First-principles data

Task: estimate the SCAN result for γ-Si<sub>3</sub>N<sub>4</sub>.
Answer: unit-cell volume (56 atoms) 460.3 Å³